MACE-MPA-0 (machine-learned potential) run on K2Sb2HfS6 [P-3] finished: cell volume (Z = 1) = 307.9 Å³, volume per atom = 27.99 Å³
DFT (LDA) run on B₂NP [P6̄m2] finished: volume of the conventional unit cell = 47.05 Å³, number of atoms in the cell = 4, volume per atom = 11.76 Å³
DFT (r2SCAN) run on Pd₂Tl₅F₁₃ [I4/mmm] finished: unit cell volume (40 atoms) = 615.6 Å³
DFT (PBEsol) run on Al₂GaP₃ [C222₁] finished: unit cell volume (Z = 4) = 488.5 Å³
hybrid DFT (HSE06) run on Ga₃PdSr [I4mm] finished: cell volume = 206.8 Å³, number of atoms in the cell = 10, volume per atom = 20.68 Å³
DFT (PBEsol) run on MgNa₂SiSe₄ [I4̄2m] finished: cell volume V = 362.2 Å³, number of atoms in the cell = 16, volume per atom = 22.64 Å³
DFT (r2SCAN) run on Ba2LaTaO6 [C2/m] finished: volume of the conventional unit cell (20 atoms) = 323.7 Å³
PET-OMAD-S (machine-learned potential) run on galena (PbS) finished: unit-cell volume = 205.9 Å³, number of formula units Z = 4
DFT (r2SCAN) run on YNaO₂ [R3̄m] finished: conventional cell volume (hexagonal axes) = 165.4 Å³, number of atoms in the cell = 12, volume per atom = 13.78 Å³
DFT (r2SCAN) run on SnGe3Si8 [C2] finished: cell volume (Z = 2) = 522.6 Å³
DFT (PBEsol) run on TaAlO₄ [C2/c] finished: cell volume (24 atoms) = 225.5 Å³
r²SCAN+D3(BJ) run on Cs₂SiF₆ [Fm3̄m] finished: volume of the unit cell (Z = 4) = 686.4 Å³
DFT (PBE) run on TeCl4 [C2/c] (remark: it relaxed far from the starting structure) finished: cell volume = 3174 Å³, number of atoms in the cell = 80, volume per atom = 39.68 Å³
DFT (r2SCAN) run on MgAg6Au5 [C2/m] finished: cell volume V (Z = 2) = 416.6 Å³, volume per atom = 17.36 Å³
r²SCAN0 run on AuCl₃ [P2₁/c] finished: conventional cell volume (Z = 4) = 454.6 Å³, volume per atom = 28.41 Å³
DFT (PBEsol) run on Mo₂WTaSi₈ [Pmmm] finished: unit cell volume = 163.0 Å³, number of formula units Z = 1
BEEF-vdW run on AgAuPbO2 [C2/c] finished: cell volume = 387.4 Å³, number of formula units Z = 4
HSE06+D3 run on Hf3TiS2Se6 [C2/m] finished: cell volume V = 579.2 Å³, number of formula units Z = 2
r²SCAN+SOC run on Bi₂Au₃K₂Cs [R3̄m] finished: cell volume (hexagonal axes) = 786.4 Å³, number of atoms in the cell = 24, volume per atom = 32.77 Å³
r²SCAN+U run on V₄MgCu₃O₁₄ [P1] finished: volume of the conventional unit cell (22 atoms) = 294.1 Å³
PET-OMat-S (machine-learned potential) run on VHf₂C₃ [P2₁/m] finished: cell volume (Z = 2) = 136.2 Å³
DFT (r2SCAN) run on AgCo₂La₂ [Cmmm] finished: volume of the conventional unit cell (Z = 2) = 227.2 Å³
DFT (PBEsol) run on InBa₂ [P6̄2m] finished: cell volume (Z = 3) = 386.6 Å³
DFT (r2SCAN) run on zinc-blende ZnSe [F4̄3m] finished: unit cell volume = 182.0 Å³, number of formula units Z = 4, volume per atom = 22.75 Å³